DFT results

Be₅Cu₅Zn₂ in P4mm by r²SCAN => cell volume V 123.0 Å³, number of atoms in the cell 12
maricite-type sodium nickel phosphate by r2SCAN+U => cell volume V (Z = 4) 293.7 Å³
Cu₃O₂Rb in P3̄m1 by AM05 => cell volume V (Z = 1) 117.2 Å³, volume per atom 19.53 Å³
Na6AsPS8 in Pm by AM05 => cell volume V 435.8 Å³, number of formula units Z 1
As₃Ga₂In₄P₃ in Cm by r²SCAN => cell volume V 602.3 Å³, number of atoms in the cell 24
CSn₇ in P3m1 by GFN1-xTB (tight binding) => cell volume V (Z = 1) 226.1 Å³
MoO₂Br₂ (molybdenum dibromide dioxide) in Cc by rev-vdW-DF2 => cell volume V (20 atoms) 450.4 Å³
Cu7Tl in Fm-3m by r²SCAN => cell volume V 415.7 Å³, number of formula units Z 4
F₆TaTl in R3̄ by r2SCANh => cell volume V (hexagonal axes) 391.2 Å³, number of formula units Z 3
Ca₃OSi in R3̄m by HSE => cell volume V (hexagonal axes, 45 atoms) 948.1 Å³, volume per atom 21.07 Å³
Pt₃Se₈ in R3̄ by r2SCAN+D3(BJ)-ATM => cell volume V (hexagonal axes, Z = 3) 683.6 Å³
YSe₂ (yttrium diselenide) in Immm by r²SCAN => cell volume V (12 atoms) 296.9 Å³, volume per atom 24.74 Å³
BaCdInPd in R3m by GAM => cell volume V (hexagonal axes, 12 atoms) 367.9 Å³
GeSi in R3̄m by PET-OMAD-S (machine-learned potential) => cell volume V (hexagonal axes) 255.1 Å³, number of formula units Z 6
MgP₂O₆ (magnesium metaphosphate) in P3̄1m by r²SCAN => cell volume V 77.91 Å³, number of atoms in the cell 9, volume per atom 8.657 Å³
Ca3NiCu8 in R-3m by r²SCAN => cell volume V (hexagonal axes) 560.2 Å³, number of atoms in the cell 36
B2 RhTi in Pm-3m by r²SCAN => cell volume V 29.64 Å³, number of atoms in the cell 2, volume per atom 14.82 Å³
Li2BaSiTe4 in I-42m by GGA-PBE => cell volume V (Z = 2) 513.3 Å³, volume per atom 32.08 Å³
carobbiite (potassium fluoride) by LDA => cell volume V 137.0 Å³, number of formula units Z 4
Mo₂NbTa in Fm3̄m by rMS-RPBEl => cell volume V 264.9 Å³, number of atoms in the cell 16
Ge₃Pt₄SiTa₄ in Pm by SevenNet-0 (machine-learned potential) (remark: doubtful: it relaxed to a cell whose proportions differ from the given one's by over 8%) => cell volume V (12 atoms) 193.6 Å³
TbPd3Au4 in P-42m by r²SCAN => cell volume V 277.9 Å³, number of formula units Z 2, volume per atom 17.37 Å³
Bi₃Sn₄ in R3̄m by r2SCAN+rVV10 => cell volume V (hexagonal axes) 645.3 Å³, number of formula units Z 3
C₂HfZr₂ in C2/m by PET-OMAD-S (machine-learned potential) => cell volume V (10 atoms) 151.3 Å³, volume per atom 15.13 Å³